* orthorhombic BaMg2O3 [Immm], at 12 GPa: DFT-r2SCAN calculated smallest direct gap 4.133 eV
* monoclinic CuSe2Cl [P2_1/c], 2D sheet, 2 layers: r²SCAN+D3(BJ)-ATM cleavage energy 0.28 J/m²